Computed values

formula	space group	functional	mean distance from the Pb site to its first shell of neighbours [Å]
Sr3Ca3Pb10	C2	DFT-r2SCAN	3.463